First-principles data

According to r2SCAN+rVV10, Cu(111) on BaWO4(001) (scheelite structure) has an interfacial spacing d of 2.23 Å. At the r2SCAN+rVV10 level, the rutile-structured TiO$_2$(100)–Ir(111) interface shows an interfacial spacing d of 1.84 Å. At the r2SCAN+rVV10 level, La(001) on Ta2O5(100) (B-type pentoxide structure) shows an interfacial spacing d of 0.62 Å. At the r2SCAN+rVV10 level, W(110) on BaO(001) (rock salt structure) shows an interfacial spacing d of 2.38 Å.